| formula | space group | case | theory | remark | result | expt. |
|---|---|---|---|---|---|---|
| tetragonal HgInGaTe<sub>4</sub> (mercury indium gallium telluride) | I-4, #82 | - | r2SCAN+rVV10 | - | elastic constant (C16) 0.8 GPa | - |
| monoclinic Bi(HSeO<sub>3</sub>)(SeO<sub>3</sub>) | Cc, #9 | Mg-on-Bi substitution | r2SCAN+rVV10 with HSE06 band edges | further charges may be stable | unpaired electrons (charge 0) 1; unpaired electrons (charge -1) 0.00 | - |
| tetragonal Sr<sub>2</sub>MgPt<sub>7</sub>P<sub>3</sub> (strontium magnesium platinum phosphide) | I-4m2, #119 | - | r²SCAN | - | field gradient Vzz (Sr) 2.00 ×10²¹ V/m²; field gradient's asymmetry (Sr) 0.20; quadrupole coupling size (Sr) 14.8 MHz; highest NQR line (Sr) 2.45 MHz; field gradient Vzz (Mg) 0.02 ×10²¹ V/m² | - |
| hexagonal La<sub>5</sub>Ru<sub>19</sub>P<sub>12</sub> (lanthanum ruthenium phosphide) | P-62m, #189 | - | r²SCAN | metallic, and in good metals electrons carry most of the heat | bulk over shear modulus 2.28; longitudinal sound speed 6.06 km/s; transverse sound speed 3.19 km/s; mean sound speed 3.57 km/s; Debye temperature 426 K; minimum lattice thermal conductivity 1.1 W/(m K) | - |
| cubic Ti-Ir-Cu-Zn compound TiIrCuZn | F-43m, #216 | - | r²SCAN | - | unscreened plasma energy of free electrons 4.70 eV; lowest plasmon 14.82 eV; sunlight absorbed by an opaque piece 46 %; daylight through a 10 nm film 22 %; mean interband ε2 from 800 to 2500 nm 24 | - |
| GaSb0.5As0.5/Al0.4375Ga0.5625As0.5625Sb0.4375 heterojunction, pseudomorphic on GaSb0.5As0.5(001) | - | - | HSE06+SOC | - | electron barrier from the first layer into the second 0.317 eV; hole barrier from the first layer into the second 0.229 eV; calculated first layer's gap 0.754 eV; calculated second layer's gap 1.30 eV | - |
| hexagonal ordered CoGa<sub>0.5</sub>Al<sub>0.5</sub> | P-6m2, #187 | - | r²SCAN | - | largest atomic moment 1.52 μB; magnetisation 0.00 T; size of the spin polarisation at Fermi level 0.00 %; lead of parallel spins over the best other order -27.9 meV per magnetic atom | - |
| triclinic SnF<sub>3</sub> (tin fluoride) | P-1, #2 | - | r2SCAN+rVV10 | - | energy above hull 39 meV/atom; cohesive energy 4.14 eV/atom; density 5.01 g/cm³; formation energy with spin-orbit coupling -2.598 eV/atom | - |
| monoclinic Ca<sub>3</sub>HfZr<sub>2</sub>N<sub>6</sub> (calcium hafnium zirconium nitride) | C2/m, #12 | - | PET-MAD-S 1.6 (machine-learned potential) | - | volume 13.1 Å³/atom | - |
| orthorhombic YAlS<sub>3</sub> (yttrium aluminum sulfide) | Ama2, #40 | - | r2SCAN+rVV10 | - | electrons per atom (filled shells, Y 4d) 1.7; electrons per atom (filled shells, Al 3p) 1.6; electrons per atom (filled shells, S 3p) 4.8; band centre from the valence band top (filled shells, S 3p) -1.79 eV | - |
| BiOF (001) on top of ZnTe (100) | - | - | r2SCAN+rVV10 | - | work of separation 0.462 J/m²; shortest distance across 2.04 Å; interface dipole -0.705 eV | - |
| trigonal BaGa(PO<sub>4</sub>)<sub>2</sub> | P-3, #147 | - | r²SCAN | - | Curie temperature 122 K; mean field temperature 157 K; Curie Weiss temperature 157 K; magnon bandwidth 308 meV | - |
| cubic CaTiF<sub>6</sub> (calcium titanium fluoride) | Fm-3m, #225 | - | r²SCAN | has imaginary modes; without LO-TO splitting | highest zone-center phonon frequency 654 cm-1 | - |
| wurtzite BN | - | - | HSE | - | lattice constant a 2.535 Å; lattice constant c 4.191 Å; density 3.534 g/cm³; mean distance to the nearest neighbour 1.555 Å; shortest distance from N to its first shell of neighbours 1.555 Å; longest distance from N to its first shell of neighbours 1.570 Å | a = 2.55, c = 4.215 Å (wurtzite (B4), X-ray powder diffraction), density 3.49 g/cm³ (wurtzite, 296 K) |
| triclinic Ag<sub>2</sub>HgGeSOTe<sub>2</sub> | P1, #1 | - | r²SCAN | doubtful: it relaxed to a cell whose proportions differ from the given one's by over 8% | shear modulus (Hill average) 11.77 GPa; Young's modulus (Hill average) 32.03 GPa; highest zone-centre vibration of the computed cell 650.7 cm⁻¹; energy of mixing from Ag2HgGeS2Te2 and Ag2HgGeO2Te2 in the C2 structure 32.19 meV/atom; Poisson's ratio (Hill average) 0.360; longitudinal speed of sound in a polycrystal 2.828 km/s | - |
| melt-quenched amorphous GaSe (atomic ratio Ga:Se = 22:78) | - | - | r2SCAN+rVV10 | a learned potential made the glass; this method failed its lab check; its conductivities tend to be low | Allen-Feldman thermal conductivity at 300 K 0.156 W/(m K); thermal diffusivity at 300 K 0.113 mm²/s | - |
| melt-quenched amorphous GeSbTe (atomic ratio Ge:Sb:Te = 42:27:31) | - | - | r2SCAN with HSE06's shift | a learned potential made the glass | refractive index at 1550 nm 5.246 | - |
| monoclinic C<sub>13</sub>H<sub>9</sub>BrF<sub>3</sub>N | P2<sub>1</sub>/m, #11 | - | r2SCAN+rVV10 | - | quadrupole coupling size (Br) 567 MHz; highest NQR line (Br) 285 MHz | - |
| melt-quenched amorphous Y–Sc–Zr–Hf–O (24.4 at.% Y, 8.1 at.% Sc, 3.5 at.% Zr, 2.7 at.% Hf and 61.2 at.% O) | - | - | r2SCAN+rVV10 | a learned potential made the glass | Cahill-Pohl minimum thermal conductivity at 300 K 0.99 W/(m K); Cahill-Pohl minimum thermal conductivity at high temperature 1.1 W/(m K); longitudinal speed of sound 5.71 km/s; transverse speed of sound 2.97 km/s | - |
| trigonal TlSr<sub>2</sub>RhNb<sub>2</sub>O<sub>9</sub> | P-3m1, #164 | - | r²SCAN | - | density 7.01 g/cm³; energy above competing phases 25 meV/atom; cohesive energy 5.84 eV/atom | - |
| AgCuMgSnTe4 | I-4 | - | GGA-PBEsol | - | lowest optical phonon at the zone centre (negative if imaginary) 33.93 cm⁻¹ | - |
| orthorhombic RbCuHgF<sub>6</sub> (rubidium copper mercury fluoride) | Imma, #74 | - | r2SCAN shifted to the HSE06 gap | - | refractive index at long wavelengths 1.69; electronic permittivity 2.84; refractive index at 589 nm 1.75; birefringence at long wavelengths 0.033; birefringence at 589 nm 0.053; Abbe number 13 | - |
| Y4Ag3Au | P4/mmm | - | r²SCAN | - | width of hyperbolic range 0.00 eV; mean interband ε2 from 800 to 2500 nm 29 | - |
| rhombohedral W-Cr-Rh compound WCr<sub>2</sub>Rh<sub>9</sub> | R3m, #160 | - | r²SCAN | - | electrons per atom (filled shells, W 5d) 4.7; band centre from the Fermi level (filled shells, W 5d) -3.53 eV; electrons per atom (filled shells, Cr 3d) 4.9; band centre from the Fermi level (filled shells, Cr 3d) -2.24 eV; electrons per atom (filled shells, Rh 4d) 8.2; band centre from the Fermi level (filled shells, Rh 4d) -3.16 eV | - |